DFT results

formula; space group; theory; density of states at the Fermi level [per eV per atom]
Co3Si; I4/mcm, tetragonal; DFT (r2SCAN); 0.75